DFT results

PbB₂GeO₆ in R3̄ by vdW-DF2 → cell volume (hexagonal axes) 362.3 Å³, number of atoms in the cell 30
W₁₃Ta₃Rb₃S₃₂ in P6̄ by DFT (r2SCAN) → volume of the unit cell 1253 Å³, number of atoms in the cell 51, volume per atom 24.57 Å³
ordered Zn₀.₅Cd₀.₅Te in Pmc2₁ by MACE-MPA-0 (machine-learned potential) → unit-cell volume 265.2 Å³, number of atoms in the cell 8, volume per atom 33.15 Å³
GeSiS in Cmcm by r²SCAN+rVV10 → volume of the unit cell (12 atoms) 262.8 Å³, volume per atom 21.90 Å³
beta-GaN by hybrid DFT (HSE06) → unit cell volume 90.96 Å³, number of atoms in the cell 8
InMnBiTe₄ in P3m1 by r²SCAN+rVV10 → conventional cell volume (14 atoms) 467.2 Å³
V₂BaLi₂O₇ in Cmcm by PBE+U → unit cell volume 527.0 Å³, number of atoms in the cell 48
WSc₆O₁₂ in R3̄ by vdW-DF2 → cell volume V (hexagonal axes) 689.5 Å³, number of formula units Z 3